Simulation summary

With GW (G0W0@r2SCAN), we obtain for tetragonal GaInCu2Te4 [I-4] a Z_VBM of 0.72 and a renormalisation factor Z at the conduction-band minimum of 0.77.
Calculations on orthorhombic Ti3La2BaO10 [Cmcm] with GW (G0W0@r2SCAN) yield a Z_VBM of 0.75 and a renormalisation factor Z at the conduction-band minimum of 0.76.
With GW (G0W0@r2SCAN), we obtain for tetragonal AlInAg2Se4 [I-4] a Z_VBM of 0.76 and a renormalisation factor Z at the conduction-band minimum of 0.80.
With GW (G0W0@HSE06), we obtain for tetragonal Ag3SbO4 [P4122] a Z_VBM of 0.77 and a renormalisation factor Z at the conduction-band minimum of 0.82.
With GW (G0W0@r2SCAN), we obtain for rhombohedral Cu2O3 [R-3c] a Z_VBM of 0.64 and a renormalisation factor Z at the conduction-band minimum of 0.60.
With GW (G0W0@r2SCAN), we obtain for monoclinic Hf2Lu2O7 [C2/m] a Z_VBM of 0.78 and a renormalisation factor Z at the conduction-band minimum of 0.86.